First-principles data

tetragonal Ba4Hf3Te10 (space group I4/mmm, tetragonal)
functional: PBEsol
unit-cell volume: 1195 Å³
number of atoms in the cell: 34

Hf3Zr3PtPd (space group R3)
functional: optPBE-vdW
cell volume (hexagonal axes, Z = 3): 486.2 Å³

tetragonal LaPd2Zn2 (space group I4/mmm, tetragonal)
functional: HSE06
unit cell volume (10 atoms): 196.9 Å³

monoclinic Na4CuTeO6 (space group C2/c, monoclinic)
functional: r²SCAN
unit-cell volume: 565.9 Å³
number of formula units Z: 4

body-centered cubic Nb
functional: LDA
unit-cell volume: 34.21 Å³
number of atoms in the cell: 2

Li3Ce3InS8 (space group R-3m)
functional: r²SCAN
cell volume V (hexagonal axes): 1025 Å³
number of formula units Z: 3

trigonal Ga2AlP3 (space group P3m1, trigonal)
functional: PBEsol
unit cell volume: 123.6 Å³
number of atoms in the cell: 6
volume per atom: 20.61 Å³

monoclinic CoPtGeSi (space group Pm, monoclinic)
functional: MACE-MPA-0 (machine-learned potential)
cell volume (Z = 2): 113.6 Å³

tetragonal PdAgSn4 (space group P4/mmm, tetragonal)
functional: LDA
conventional cell volume: 139.3 Å³
number of atoms in the cell: 6
volume per atom: 23.21 Å³

monoclinic Sn2Ge3S5 (space group C2/m, monoclinic)
functional: PBE
unit-cell volume: 441.7 Å³
number of formula units Z: 2

AuAlS2 (space group Ibam)
functional: rev-vdW-DF2
unit cell volume (16 atoms): 342.1 Å³

tetragonal Cr3Mn4 (space group I4/mmm, tetragonal)
functional: PBEsol
conventional cell volume (Z = 2): 150.1 Å³

monoclinic CaZrGe2O7 (space group C2, monoclinic)
functional: MACE-MPA-0 (machine-learned potential)
unit cell volume: 306.2 Å³
number of formula units Z: 2

cubic PdNiIn2 (space group Fm-3m, cubic)
functional: SCAN
unit cell volume: 258.7 Å³
number of formula units Z: 4

monoclinic CuGaW2O8 (space group P2, monoclinic)
functional: PBEsol
cell volume: 128.1 Å³
number of formula units Z: 1

monoclinic LiCu2TaSeS3 (space group Cm, monoclinic)
functional: r²SCAN
unit cell volume (16 atoms): 373.4 Å³

SrB4O7 (space group Pmn21)
functional: revPBE+D3
unit cell volume (Z = 2): 203.3 Å³

cubic HfRuIrIn (space group F-43m, cubic)
functional: PBEsol
volume of the conventional unit cell: 262.2 Å³
number of atoms in the cell: 16

orthorhombic Al5P2AsSb2 (space group Imm2, orthorhombic)
functional: HSE06
cell volume: 483.4 Å³
number of atoms in the cell: 20

tetragonal Pd2Si (space group P4/nmm, tetragonal)
functional: MACE-MPA-0 (machine-learned potential)
unit-cell volume: 89.45 Å³
number of atoms in the cell: 6

SrS3 (space group Aea2)
functional: HSE06
conventional cell volume: 407.0 Å³
number of formula units Z: 4
volume per atom: 25.44 Å³

LiAgB2O4 (space group I-4)
functional: HSE06
volume of the unit cell (Z = 2): 135.5 Å³

tetragonal RePd5Ge (space group P4/mmm, tetragonal)
functional: r²SCAN
remark: doubtful: the run may have ended in a false, metastable or unconverged electronic or spin state
volume of the conventional unit cell (7 atoms): 108.0 Å³
volume per atom: 15.43 Å³

tetragonal Ba2MnV2O7 (space group P-421m, tetragonal)
functional: r²SCAN
unit-cell volume (Z = 2): 400.8 Å³

GaB5As6 (space group Pmm2)
functional: LDA
conventional cell volume: 174.2 Å³
number of atoms in the cell: 12

tetragonal Ca2PdPtIn12 (space group I4/mmm, tetragonal)
functional: PBEsol
unit cell volume (Z = 2): 795.0 Å³

rhombohedral CsLuSSe (space group R3m, rhombohedral)
functional: PET-OMAD-S (machine-learned potential)
unit cell volume (hexagonal axes, 12 atoms): 340.9 Å³

InAl5P2BiAs3 (space group P1)
functional: PBEsol
unit cell volume: 578.7 Å³
number of formula units Z: 2
volume per atom: 24.11 Å³

Ru3Ir (space group Pm-3m)
functional: PBEsol
cell volume: 54.11 Å³
number of atoms in the cell: 4

monoclinic BaAl2ZrO6 (space group P21/c, monoclinic)
functional: MACE-MPA-0 (machine-learned potential)
volume of the unit cell: 285.1 Å³
number of atoms in the cell: 20

hexagonal PdZn11 (space group P63/mmc, hexagonal)
functional: r²SCAN
cell volume (24 atoms): 335.5 Å³

orthorhombic CoPd3Ge2 (space group Amm2, orthorhombic)
functional: PBE
conventional cell volume: 182.7 Å³
number of atoms in the cell: 12
volume per atom: 15.23 Å³